First-principles data

formula	space group	case	method	remark	result
Sr2ZnPdO5	Cmc2_1	point defect N_O, Wyckoff 4a, (x, y, z) = (0, 0.27, 0.03), μ_i fixed by the compound's decomposition products	r2SCAN with HSE06 band edges	-	defect formation energy at the valence band maximum (q = +1) 3.87 eV; defect formation energy at the valence band maximum (q = 0) 4.17 eV; defect formation energy at the valence band maximum (q = -1) 5.87 eV
Ca4TiN4	P-1	Ti vacancy	HSE	-	transition level ε(4+/3+) measured from the VBM 0.71 eV; transition level ε(4+/3+) measured down from the CBM 1.78 eV; transition level ε(1−/2−) measured from the VBM 1.84 eV; transition level ε(1−/2−) measured down from the CBM 0.64 eV
In4N3Sb	P3m1	-	BEEF-vdW	-	calculated energy band gap 0.00 eV
K3YNp2S6	C2/m	-	r2SCAN+rVV10	-	V/N 26.5 Å³/atom
Zn0.891Cd0.109S	F-43m	configurationally random alloy	HSE	-	calculated electronic band gap E_g with SOC included 3.14 eV; calculated band gap bowing parameter 0.75 eV
scheelite-type SrMoO4	I41/a	neutral O vacancy	r²SCAN	-	change in total cell magnetization due to one vacancy 0.00 μ_B
Sr3CaRu2O9	P21/c	-	r²SCAN	-	total magnetic moment per atom 0.00 μB/atom
CoNi3Rh3	P6_3/m	-	r²SCAN	-	3d-projected local density of states at the Fermi level per eV per cobalt atom 0.77; 3d-projected local density of states at the Fermi level per eV per nickel atom 1.09; 4d-projected local density of states at the Fermi level per eV per rhodium atom 0.62
CuAlTiS4	Imma	-	r²SCAN	-	D(E_F) 0.036 per eV per atom
HfMnAl	Amm2	-	r2SCAN+DMFT at 600 K with a fixed double counting, paramagnetic	-	paramagnetic DMFT band gap 0.0 eV; maximum instantaneous local moment along a single axis (DMFT) 2.42 μ_B; largest long-time local moment (z component, paramagnetic DMFT) 1.46 μ_B
Ag2RhV2S6	P-1	-	r2SCAN shifted to the HSE06 gap	-	principal refractive index at 589 nm (axis nearly normal to the ab plane) 3.14; 589 nm refractive index along an indicatrix axis inclined at 14° to b 3.62; index of refraction at 40° to the a-axis for a wavelength of 589 nm 4.01
KBaP	F-43m	-	WC	-	optical transition energy (median) 3.393 eV
As2Se3	C2/m	Nb substituting for As (3-fold site), 1 in 12	HSE	doubtful: it includes the strain energy of another functional's geometry	energy of substitution -0.66 eV
ScNpO3	Pnma	-	r2SCAN+U	-	calculated energy band gap 2.25 eV
Co6GaAl5	Cmmm	-	r²SCAN	-	vibrational free energy F_vib at T = 50 K 50 meV atom⁻¹; vibrational free energy F_vib at T = 100 K 49 meV atom⁻¹; vibrational free energy F_vib at T = 200 K 40 meV atom⁻¹; vibrational free energy F_vib at T = 298 K 21 meV atom⁻¹; vibrational free energy F_vib at T = 600 K -74 meV atom⁻¹; vibrational free energy F_vib at T = 1000 K -258 meV atom⁻¹
hafnium triselenide (HfSe3)	Cmcm	(110) slab, top layer Se, then Se and Hf	r2SCAN+rVV10	-	surface energy γ 0.35 J/m²
RbIn2PuBr6	P1	-	r2SCAN+rVV10 shifted to the HSE06 gap	-	threshold energy for direct absorption of 1 per micrometer 3.38 eV; calculated blueshift of the absorption onset from the bandgap 0.53 eV; threshold energy for direct absorption of 10 per micrometer 5.18 eV; coefficient of direct absorption for 589 nm light 0.00 per μm; theoretical maximum power conversion efficiency of a 0.5 μm thick solar cell from direct absorption 2.1 %
FeCr(PO4)2	P2_1/m	-	r2SCAN+U and HSE06	-	electronic contribution to the dielectric constant 3.53; ε_0 − ε_∞ 4.87; refractive index n 1.88; birefringence 0.059; reflectance R (hν < E_g) 0.093; high-frequency polarizability α_∞ 14.5 Å³ per formula unit
AuSi2AsP2	Cmc2_1	-	HSEsol	-	heat of formation -0.14 eV/atom
Rh4Pt3Zn	C2/m	-	r²SCAN	-	CIELAB lightness L* 89; a* value 1; b* 4; metric chroma C*_ab 4
Ta3V8Al	P3m1	-	r²SCAN	-	calculated electronic band gap E_g with SOC included 0.00 eV
high-temperature trivanadium pentoxide	C2/c	5 GPa	r²SCAN	-	longest V–X distance (X = first-shell neighbor) 2.127 Å; ΔV/V_0 -2.143 %
AgVF6	P4_2/mcm	-	HSE	-	calculated smallest valence-to-conduction band separation at the same k-point 2.51 eV; calculated electronic band gap E_g with SOC included 2.41 eV
dicalcium hexaborate (Ca2B6O11)	P2_1/c	point defect O_i, growth conditions giving the lowest defect formation energy	r2SCAN with HSE06 band edges	further charges may be stable	defect formation energy at the valence band maximum (q = 0) 2.67 eV; defect formation energy at the valence band maximum (q = -1) 5.15 eV; defect formation energy at the valence band maximum (q = -2) 8.74 eV
FrTmO2	P63/mmc	-	r²SCAN	-	V/N 18.5 Å³/atom
LuRu3O9	P2_1/m	-	r²SCAN	-	electron effective mass m_e* along the b direction 1.2 m_e; electron effective mass at 2° from the a axis 1.3 m_e; electron mass 2° off the ab-plane normal 3.2 m_e
Zr4AgZn3	P4/mmm	-	PET-OMat-S (machine-learned potential)	-	Voigt–Reuss–Hill shear modulus 33.73 GPa; Hill-averaged Young's modulus 91.24 GPa; c11 121.8 GPa; c12 92.00 GPa; c13 94.61 GPa; c33 121.8 GPa
Ba2YAuO6	Fm-3m	-	r²SCAN	-	electron density-of-states effective mass 4.7 m_e; effective density of states in the conduction band at 300 K 2.5e+20 per cm³; energy separation to the next conduction band 0.00 eV; hole effective mass 4.7 m_e; density-of-states mass m_d* for holes 14 m_e; hole effective density of states (Nv) at 300 K 1.3e+21 per cm³
scandium polonide (ScPo)	P6_3/mmc	-	r²SCAN	-	current spin polarization (I_maj − I_min)/(I_maj + I_min) 0.00 %; minimum plasma frequency over all directions 2.00 eV; largest principal value of the plasma frequency tensor 3.85 eV; ρλ product 24.1 10⁻¹⁶ Ω m²; ρλ figure of merit along the optimum axis 13.5 10⁻¹⁶ Ω m²; (ρλ)_max (worst axis) 40.0 10⁻¹⁶ Ω m²
Sr3FeRuO8	R3m	-	r²SCAN	doubtful	average DOS within approximately ±0.4 eV of the Fermi level 0.330 states/eV per atom; spin polarization around the Fermi energy 99.03 %; maximum spin magnetic moment on a single atom 3.002 μ_B
SnRuSbO6	P4_2nm	-	r²SCAN	-	first moment of the normalized tin partial phonon density of states 211 cm^-1; first moment of the normalized ruthenium partial phonon density of states 258 cm^-1; first moment of the normalized antimony partial phonon density of states 233 cm^-1; first moment of the normalized oxygen partial phonon density of states 471 cm^-1
Sc8MnZn2	C2/m	-	r²SCAN	-	bulk modulus B_0 62 GPa